DFT results

Task: estimate the vdW-DF3-opt2 result for intermetallic In2Sn (C2/m).
Answer: magnetic moment 0.00 μB/formula unit

Task: estimate the r2SCAN+U result for CoMnF6 (cobalt manganese fluoride) (C2/c).
Answer: magnetic moment 0.00 μB/formula unit

Q: What does HSE06 give for Mn2O3 (manganese oxide) (R-3c)?
A: The total magnetic moment is 0.00 μB per formula unit.

Task: estimate the r2SCAN result for Zn3V2O8 (Cmce).
Answer: magnetic moment 0.00 μB per formula unit

Task: estimate the HSE06 result for Ti2Au4Ni2B (titanium gold nickel boride) (I4/mmm) (remark: another spin order may be lower).
Answer: net moment 4.50 μB/formula unit

Q: What does r2SCAN give for intermetallic Y2OsTl (P4/mmm)?
A: The net moment is 0.00 μB/formula unit.

Q: What does r2SCAN+rVV10 give for 1T-NiTe2?
A: The magnetic moment is 0.00 μB/formula unit.

Q: What does r2SCAN give for Ba2PbTiO6 (barium lead titanium oxide) (P63/mmc)?
A: The total magnetic moment per formula unit is 0.00 μB.